Simulation summary

Formula, Symmetry, Case, Functional, Remark, Result
Nb3S4, P-3m1, "Sb_Nb center (site 1 of 2), 1 out of 12", HSE06+D3(BJ), -, density of states within about 0.4 eV of the Fermi level 0.232 states/eV per atom
W2Cu5Pt7Au2, I-42m, -, optB88-vdW, -, density of states within about 0.4 eV of the Fermi level 0.660 states/eV per atom
Cr2C, Fddd, -4.5% isotropic strain within the (001) plane, MGGAC, -, density of states within about 0.4 eV of the Fermi level 0.707 states/eV per atom
ScHf2Zr2, C2/m, -, TM, -, density of states within about 0.4 eV of the Fermi level 1.401 states/eV per atom; energy of mixing from ScZr4 and ScHf4 in the I4/m structure 0.319 meV/atom
YPt2B2C, I4/mmm, -, MN12-L, -, density of states within about 0.4 eV of the Fermi level 0.291 states/eV per atom
P13C2, R-3m, -, DFT-r2SCAN, -, density of states within about 0.4 eV of the Fermi level 0.375 states/eV per atom
PtNiCu2, I4/mmm, "Co_Ni center, 1 out of 8", DFT-PBEsol, -, density of states within about 0.4 eV of the Fermi level 1.265 states/eV per atom; largest spin moment on one atom 1.828 μB
CaCuP, P6_3/mmc, -, DFT-PBEsol, "doubtful: the average over energy may be far from the value at the Fermi level itself, and can even change the other way", density of states within about 0.4 eV of the Fermi level 0.219 states/eV per atom
Ru3PdAl4, Pmmm, "neutral Ru-on-Al antisite (next to 6 Al and 8 Ru), 32-atom cell", DFT-r2SCAN, -, density of states within about 0.4 eV of the Fermi level 0.498 states/eV per atom
Sr2Rh4Sn3Sb, P-4m2, -, SCAN+rVV10, -, density of states within about 0.4 eV of the Fermi level 0.534 states/eV per atom
Ba6NiCu, P-31c, -, r2SCAN+rVV10, -, density of states within about 0.4 eV of the Fermi level 0.926 states/eV per atom
Sr3MgO, Pm-3m, -, DFT-HSE06, -, density of states within about 0.4 eV of the Fermi level 0.534 states/eV per atom; highest zone-centre vibration of the computed cell 197.1 cm⁻¹
Ba3Au2Zn2P4, P-3m1, under 2 GPa, DFT-PBEsol, -, density of states within about 0.4 eV of the Fermi level 0.196 states/eV per atom
Mg4Pd3Cu, Fmmm, -, DFT-HSE06, -, density of states within about 0.4 eV of the Fermi level 0.291 states/eV per atom
PdPt2Al, P4/mmm, -, DFT-r2SCAN, -, density of states within about 0.4 eV of the Fermi level 0.662 states/eV per atom; shear modulus (Hill average) 80.97 GPa; Young's modulus (Hill average) 216.9 GPa; energy of mixing from Pt3Al and Pd3Al in the Pm-3m structure -4.188 meV/atom; Poisson's ratio (Hill average) 0.340; longitudinal speed of sound in a polycrystal 4.742 km/s
SnSi7, P2_1/m, "In_Sn center, 1 out of 8", DFT-PBEsol, -, density of states within about 0.4 eV of the Fermi level 0.140 states/eV per atom
Ta5W5Mo2, C2/m, "V_Ta^0 center (next to 2 Mo, 6 Ta and 6 W), calculated in a cell of 36 atoms", r2SCAN+D3(BJ)-ATM, -, density of states within about 0.4 eV of the Fermi level 0.613 states/eV per atom
Hf3Ti4N7, R-3m, -, vdW-DF-cx, -, density of states within about 0.4 eV of the Fermi level 0.371 states/eV per atom
WRuCu2Al6, C2, "Ni_Cu center (14-fold site), 1 out of 6", DFT-PBEsol, -, density of states within about 0.4 eV of the Fermi level 0.480 states/eV per atom
Rh2Ga5, C2/c, -, DFT-r2SCAN, -, density of states within about 0.4 eV of the Fermi level 0.215 states/eV per atom
Mn9Cd3CN2, P-3m1, -, DFT-r2SCAN, -, density of states within about 0.4 eV of the Fermi level 0.346 states/eV per atom; spin polarisation near the Fermi level -46.63 %; largest spin moment on one atom 3.412 μB
Fe3B, I-42m, -1.5% biaxial strain in the (001) plane, DFT-PBEsol, -, "density of states within about 0.4 eV of the Fermi level 0.970 states/eV per atom; spin polarisation near the Fermi level 3.18 %; largest spin moment on one atom 1.767 μB; energy relative to the unstrained cell 6.544 meV/atom; mean in-plane stress, positive in tension -7.473 GPa"
Nb4Rh4Sn3Sb, P-43m, -, HSE03, -, density of states within about 0.4 eV of the Fermi level 0.768 states/eV per atom
CrRu, Pm-3m, -, BLYP, -, density of states within about 0.4 eV of the Fermi level 1.515 states/eV per atom; spin polarisation near the Fermi level 74.78 %; largest spin moment on one atom 2.037 μB